r2SCAN with spin–orbit coupling predicts that holes in intermetallic SrCaAgBi (F-43m) (remark: The undoped crystal's own electrons and holes change the coefficient by 10 μV/K or more up to 10¹⁹ per cm³ at 300 K, up to 10²⁰ at 600 K and up to 10²⁰ at 900 K, and the second set's often at heavier doping and lower temperature too. Those values, of which some even have their sign reversed, hang on the gap, and on giving electrons and holes the same relaxation time. r2SCAN usually makes a gap too narrow. HSE06 gives these bands a gap of 0.05 eV) has a peak thermoelectric power factor per relaxation time at 300 K of 20 ×10¹⁰ W/(m K² s), a peak thermoelectric power factor per relaxation time at 600 K of 62 ×10¹⁰ W/(m K² s) and a peak thermoelectric power factor per relaxation time at 900 K of 94 ×10¹⁰ W/(m K² s).
PBEsol predicts that intermetallic RhPt5 (Cmmm) ((010) plane strained biaxially by -1.5%) has a lowest optical phonon frequency at Γ (imaginary shown as negative) of 102.9 1/cm.
r2SCAN with spin–orbit coupling predicts that holes in thallium thulium selenide TlTmSe2 (R-3m) has a peak thermoelectric power factor per relaxation time at 300 K of 2.5 ×10¹⁰ W/(m K² s), a peak thermoelectric power factor per relaxation time at 600 K of 6.8 ×10¹⁰ W/(m K² s) and a peak thermoelectric power factor per relaxation time at 900 K of 12 ×10¹⁰ W/(m K² s).
r2SCAN with spin–orbit coupling gives the cadmium sulfide CdS (R3m) a Seebeck coefficient S of the undoped material at 900 K of -665 μV K⁻¹.
r2SCAN with HSE06 band edges predicts that a H_i center in LaCuTeS (P21/c) has a number of unpaired electrons (q = +1) of 0.00, a number of unpaired electrons (q = 0) of 1 and a number of unpaired electrons (q = -1) of 0.00.
r2SCAN gives the lithium zinc tin selenide Li2ZnSnSe4 (Pc) a C46 of -0.5 GPa.
r2SCAN+rVV10 gives the (0001) surface of W7MoSe16 (P-6m2) (ending in 4 Se over W3Mo, from the bulk band edges) a valence band maximum below the vacuum level of 5.06 eV.
PBEsol gives HfPbSi2O8 (I-4m2) a mean long-wavelength refractive index of 2.168.
r2SCAN gives intermetallic Ta6NiSn2 (P-62m) a N(E_F) of 0.51 per eV per atom.
r2SCAN with spin–orbit coupling predicts that the cesium potassium zinc fluoride Cs2KZn2F7 (I4/mmm) has an energy separation of the spin-split valence bands of 0.00 meV, a linear-in-k valence-band spin-splitting parameter of 0.00 eV Å, a spin-splitting energy ΔE (CB) of 0.00 meV and a conduction-band spin-splitting coefficient α of 0.00 eV Å.
r2SCAN gives NbMoB2 (Pmc21) a perceptual lightness L* of 77, an a* value of -1, a CIELAB yellow-blue coordinate b* of 1 and a C* of 2.
r2SCANh predicts that Al2NP (P3m1) (P = 7.5 GPa) has a computed lowest direct band-gap energy E_dir of 0.501 eV.
r2SCAN+rVV10 predicts that the potassium palladium arsenide K2PdAs2 (Cmcm) has a m_h* along c of 0.30 m₀, a hole effective mass along b of 13 m₀ and a hole mass along the a-axis of 25 m₀.
r2SCAN gives the strontium gallium nitride Sr3GaN3 (P63/m) (calculated at 600 K) a κ_L along a of 2.3 W m-1 K-1, a b-axis lattice thermal conductivity of 2.3 W m-1 K-1 and a κ_L,c of 3.3 W m-1 K-1.
r2SCAN with spin–orbit coupling gives holes in strontium zinc oxide Sr2Zn3O5 (Immm) (remark: The undoped crystal's own electrons and holes change the coefficient by 10 μV/K or more up to 10¹⁸ per cm³ at 900 K, and the second set's often at heavier doping and lower temperature too. Those values hang on the gap, and on giving electrons and holes the same relaxation time. r2SCAN usually makes a gap too narrow. HSE06 gives these bands a gap of 2.01 eV) a thermoelectric power (TEP) at 900 K with doping of 1e+18 per cubic centimetre of 491 μV K⁻¹, a thermoelectric power (TEP) at 900 K with doping of 1e+19 per cubic centimetre of 530 μV K⁻¹, a thermoelectric power (TEP) at 900 K with doping of 1e+20 per cubic centimetre of 335 μV K⁻¹ and a thermoelectric power (TEP) at 900 K with doping of 1e+21 per cubic centimetre of 140 μV K⁻¹.
SevenNet-l3i5 (machine-learned potential) gives intermetallic Hf6MnZn5(001) surface (Immm) (20.5 Å thick) a surface energy γ of 1.09 J/m^2.